Computed values

Compound & Symmetry & System & Method & Result \\
\hline
AgMg(110) on HfO2(001) (baddeleyite structure) & - & - & r2SCAN+rVV10 with HSE06 band edges & electron barrier 1.27 eV \\
lanthanum cobalt tin carbide La2Co2SnC & Immm, no. 71 & 119Sn Mössbauer spectrum & r²SCAN & isomer shift against CaSnO3 or SnO2 (Sn) 1.58 mm/s; quadrupole splitting (Sn) 0.95 mm/s; field gradient Vzz (Sn) -11.5 ×10²¹ V/m²; field gradient's asymmetry (Sn) 0.08 \\